At the EAM (force field) level, bcc V shows a volume of the conventional unit cell (2 atoms) of 27.82 Å³.
At the DFT-r2SCAN level, Sc2Zn in I4/mmm shows a volume of the conventional unit cell of 125.2 Å³ and a number of atoms in the cell of 6.
At the DFT-PBEsol level, HfLi2MgSe4 in P2/m shows a volume of the conventional unit cell of 158.9 Å³ and a number of formula units Z of 1.
At the BLYP level, InGa3BBi5 in R3m shows a volume of the conventional unit cell (hexagonal axes) of 1050 Å³ and a number of atoms in the cell of 30.
At the DFT-r2SCAN level, Ba2HfRh2Sb4Ti in C222 shows a volume of the conventional unit cell (20 atoms) of 535.8 Å³.
At the DFT (LDA) level, As2In3N in P3m1 shows a volume of the conventional unit cell (6 atoms) of 137.9 Å³.
At the DFT-PBE level, SiGe5Sb8 in Pm shows a volume of the conventional unit cell of 444.1 Å³ and a number of formula units Z of 1.
At the r2SCAN+D3(BJ) level, Ir8Mg in I4/mmm shows a volume of the conventional unit cell of 255.7 Å³, a number of atoms in the cell of 18 and a volume per atom of 14.21 Å³.